CsRb2Ag3Sb2 (space group R-3m)
functional: r2SCAN+rVV10
volume of the conventional unit cell (hexagonal axes): 806.6 Å³
number of atoms in the cell: 24

L12 CoPt3
functional: DFT-HSE06
volume of the conventional unit cell: 58.50 Å³
number of formula units Z: 1
volume per atom: 14.63 Å³

orthorhombic lanthanum dititanate (space group Cmc21)
functional: DFT-PBEsol
volume of the conventional unit cell: 547.2 Å³
number of atoms in the cell: 44
volume per atom: 12.44 Å³

Na3In2GaO6 (space group C2/m)
functional: DFT-PBEsol
volume of the conventional unit cell (Z = 2): 288.1 Å³

CrSO6 (space group P4mm)
functional: DFT-PBEsol
volume of the conventional unit cell (Z = 1): 103.5 Å³

Au3PSe4 (space group Pmn21)
functional: DFT-HSE06
volume of the conventional unit cell (Z = 2): 411.8 Å³
volume per atom: 25.73 Å³

CuZn2GaTe4 (space group I-42m)
functional: r2SCAN+rVV10
volume of the conventional unit cell: 439.8 Å³
number of atoms in the cell: 16
volume per atom: 27.49 Å³

Hf2Ti2CN3 (space group Pmmm)
functional: DFT (LDA)
volume of the conventional unit cell (8 atoms): 83.30 Å³
volume per atom: 10.41 Å³

Al5N2Sb2P (space group Cm)
functional: DFT-r2SCAN
volume of the conventional unit cell (Z = 2): 362.0 Å³

Cs2AgF4 (space group Cmce)
functional: revPBE
volume of the conventional unit cell: 695.5 Å³
number of atoms in the cell: 28

MoOS (space group Cmmm)
functional: DFT-PBEsol
volume of the conventional unit cell (12 atoms): 168.5 Å³
volume per atom: 14.04 Å³

GaBNP (space group P3m1)
functional: SevenNet-0 (machine-learned potential)
volume of the conventional unit cell: 49.47 Å³
number of atoms in the cell: 4

ZrCo2P2 (space group P-3m1)
functional: DFT-r2SCAN
volume of the conventional unit cell: 69.55 Å³
number of formula units Z: 1

MgLaYO4 (space group I4mm)
functional: MACE-MPA-0 (machine-learned potential)
volume of the conventional unit cell: 183.5 Å³
number of formula units Z: 2

Cs2NaGaP2 (space group Ibam)
functional: r2SCAN+rVV10
volume of the conventional unit cell: 686.4 Å³
number of formula units Z: 4

LiMg3Ti7SiO16 (space group P1)
functional: r2SCAN+U
volume of the conventional unit cell (Z = 1): 303.8 Å³